Calculations on WSiAs in P4/nmm with PET-OMAD-S (machine-learned potential) yield a cell volume of 90.79 Å³ and a number of atoms in the cell of 6.
With LDA, we obtain for SnCdTe2 in R-3m, #166 a cell volume (hexagonal axes) of 682.3 Å³ and a number of atoms in the cell of 24.
With EAM (force field), we obtain for tetragonal tantalum in P42/mnm, #136 a cell volume of 547.5 Å³ and a number of atoms in the cell of 30.
With r2SCAN, we obtain for Mg2Sr3As4 in C2/m, #12 a cell volume (18 atoms) of 478.9 Å³.
Calculations on TiFe2Si in P4/mmm, #123 with r2SCAN yield a cell volume (4 atoms) of 45.16 Å³.
Calculations on NiRu2Ir in P-6m2, #187 with PBE yield a cell volume (Z = 1) of 53.55 Å³.
With PET-OMat-S (machine-learned potential), we obtain for Zn3Mg2SSe4 in Cm, #8 a cell volume (20 atoms) of 483.4 Å³ and a volume per atom of 24.17 Å³.
Calculations on PdCoSi in Pnma, #62 with r2SCAN yield a cell volume of 148.6 Å³, a number of atoms in the cell of 12 and a volume per atom of 12.38 Å³.
With r2SCAN, we obtain for RuZr2Si in P63/mmc, #194 a cell volume (8 atoms) of 151.4 Å³.
Calculations on Al5NP2As2 in R3m, #160 with PET-OMAD-S (machine-learned potential) yield a cell volume (hexagonal axes) of 576.8 Å³, a number of atoms in the cell of 30 and a volume per atom of 19.23 Å³.
With r2SCAN+D3(BJ), we obtain for BaSrPt in P3m1 a cell volume (3 atoms) of 123.9 Å³.
Calculations on Sn2V6YGe4 in P6/mmm, #191 with r2SCAN yield a cell volume (Z = 1) of 214.1 Å³.
Calculations on AlScZnO4 in R3m, #160 with PBEsol yield a cell volume (hexagonal axes, Z = 3) of 238.1 Å³.
Calculations on wurtz-stannite GaCd2AgS4 with revPBE+D3 yield a cell volume of 366.9 Å³, a number of formula units Z of 2 and a volume per atom of 22.93 Å³.
With OFR2, we obtain for Lu3Sb2S in P-3m1 a cell volume of 145.7 Å³ and a number of atoms in the cell of 6.
With r2SCAN, we obtain for CaMo6S8 in R-3 a cell volume (hexagonal axes) of 838.8 Å³ and a number of formula units Z of 3.
With PET-OMAD-S (machine-learned potential), we obtain for zinc-blende GaSb in F-43m a cell volume (8 atoms) of 228.1 Å³ and a volume per atom of 28.51 Å³.
Calculations on AlNbTi in P63/mmc, #194 with HSEsol yield a cell volume (Z = 2) of 97.22 Å³.
Calculations on Li5PSe in P4/mmm, #123 with MACE-MPA-0 (machine-learned potential) yield a cell volume of 108.1 Å³ and a number of formula units Z of 1.
Calculations on Al5Pd2Co9Te2 in I4/mmm, #139 with r2SCAN yield a cell volume (Z = 2) of 480.6 Å³.
With r2SCAN, we obtain for CuPdScMg in F-43m, #216 a cell volume of 264.0 Å³ and a number of atoms in the cell of 16.
Calculations on Ti4PbO9 in C2, #5 with PBEsol yield a cell volume of 377.0 Å³ and a number of atoms in the cell of 28.
With r2SCAN, we obtain for fluorite-type NbH2 in Fm-3m a cell volume (12 atoms) of 94.02 Å³.
Calculations on SnK2RbSb3 in Cm, #8 with PBEsol yield a cell volume (14 atoms) of 534.9 Å³ and a volume per atom of 38.20 Å³.